{"compound": "NiV2Se6 (nickel vanadium selenide)", "space_group": "C2/m, #12", "method": "r2SCAN+rVV10", "real part of the dielectric function at 633 nm": 9.1, "ε2 at 633 nm": 14}
{"compound": "KYB12", "space_group": "Fm-3m", "method": "r²SCAN", "real part of the dielectric function at 633 nm": 12, "ε2 at 633 nm": 0.71}
{"compound": "intermetallic CaMg2Ga6", "space_group": "Immm, #71", "method": "r²SCAN", "real part of the dielectric function at 633 nm": 5.1, "ε2 at 633 nm": 40}
{"compound": "LaCuAl", "space_group": "Pnma", "method": "r²SCAN", "real part of the dielectric function at 633 nm": 0.45, "ε2 at 633 nm": 23}
{"compound": "Y4Au2In5", "space_group": "P2/m", "method": "r²SCAN", "real part of the dielectric function at 633 nm": -2.0, "ε2 at 633 nm": 18}
{"compound": "Pd4AuTe", "space_group": "Cmmm", "method": "r²SCAN", "real part of the dielectric function at 633 nm": -7.1, "ε2 at 633 nm": 21}
{"compound": "intermetallic LaIr2Ga3", "space_group": "Cmcm, #63", "method": "r²SCAN", "real part of the dielectric function at 633 nm": -4.8, "ε2 at 633 nm": 16}
{"compound": "intermetallic Mg8Au", "space_group": "I4/mmm, #139", "method": "r²SCAN", "real part of the dielectric function at 633 nm": -32, "ε2 at 633 nm": 16}
{"compound": "intermetallic Y3Ni3In", "space_group": "Cmcm, #63", "method": "r²SCAN", "real part of the dielectric function at 633 nm": -3.4, "ε2 at 633 nm": 18}
{"compound": "intermetallic Sc2Cu4Be3", "space_group": "Fmmm, #69", "method": "r²SCAN", "real part of the dielectric function at 633 nm": -6.4, "ε2 at 633 nm": 12}
{"compound": "Rh3SnB (rhodium tin boride)", "space_group": "P4/mbm, #127", "method": "r²SCAN", "real part of the dielectric function at 633 nm": 2.7, "ε2 at 633 nm": 31}